* CuHg2F8 (space group C2/m, no. 12): r²SCAN largest spin magnetic moment in an atom-centered sphere 0.82 Bohr magnetons
* K2Co(SeO3)2 (space group C2/m): r²SCAN+U largest spin magnetic moment in an atom-centered sphere 2.65 Bohr magnetons
* V3RuIr2 (space group P4/mmm, no. 123): r²SCAN largest spin magnetic moment in an atom-centered sphere 0.70 Bohr magnetons
* VFe6Si5 (space group Immm, no. 71): r²SCAN largest spin magnetic moment in an atom-centered sphere 0.70 Bohr magnetons, total energy of the lowest non-AM ordering minus that of the lowest AM ordering -27 meV per magnetic atom
* MnPd4Pt2 (space group P1, no. 1): r²SCAN largest spin magnetic moment in an atom-centered sphere 4.19 Bohr magnetons
* NiZrTeO6 (space group P-31c, no. 163): r²SCAN+U largest spin magnetic moment in an atom-centered sphere 1.76 Bohr magnetons, average spin splitting within 1 eV below the valence band maximum 0.017 eV, average spin splitting in the lowest 1 eV of unoccupied states 0.011 eV, total energy of the lowest non-AM ordering minus that of the lowest AM ordering 1.1 meV per magnetic atom
* nickel tetrachloroaluminate (NiAl2Cl8) (space group C2/c, no. 15): r²SCAN+U+rVV10 largest spin magnetic moment in an atom-centered sphere 1.68 Bohr magnetons
* CsIn2WF8 (space group P-1): r²SCAN+U largest spin magnetic moment in an atom-centered sphere 0.91 Bohr magnetons
* Mn2(AsO4)(OH) (space group Pnnm): r²SCAN+U largest spin magnetic moment in an atom-centered sphere 4.25 Bohr magnetons, total energy of the lowest non-AM ordering minus that of the lowest AM ordering -3.7 meV per magnetic atom
* Rb2Cu2PuS4 (space group C2/m, no. 12): r²SCAN largest spin magnetic moment in an atom-centered sphere 4.21 Bohr magnetons
* ScZr2Mn9 (space group C2, no. 5): r²SCAN largest spin magnetic moment in an atom-centered sphere 3.57 Bohr magnetons
* RbAgRuBr6 (space group C2, no. 5): r²SCAN+rVV10 largest spin magnetic moment in an atom-centered sphere 1.28 Bohr magnetons
* MoCo2Ir (space group Cmcm): r²SCAN largest spin magnetic moment in an atom-centered sphere 1.36 Bohr magnetons, total energy of the lowest non-AM ordering minus that of the lowest AM ordering -115 meV per magnetic atom
* CrCoNi2 (space group Pmmn, no. 59): r²SCAN largest spin magnetic moment in an atom-centered sphere 2.21 Bohr magnetons
* MnAuZn4 (space group P6/mmm, no. 191): r²SCAN largest spin magnetic moment in an atom-centered sphere 3.88 Bohr magnetons
* NaTcF5 (space group C2/c, no. 15): r²SCAN largest spin magnetic moment in an atom-centered sphere 1.66 Bohr magnetons, average spin splitting within 1 eV below the valence band maximum 0.013 eV, average spin splitting in the lowest 1 eV of unoccupied states 0.009 eV, total energy of the lowest non-AM ordering minus that of the lowest AM ordering 0.0 meV per magnetic atom
* BaMnGa3 (space group Pm-3m, no. 221): r²SCAN largest spin magnetic moment in an atom-centered sphere 2.50 Bohr magnetons
* Ti2TaZn2 (space group I4/mmm, no. 139): r²SCAN largest spin magnetic moment in an atom-centered sphere 0.55 Bohr magnetons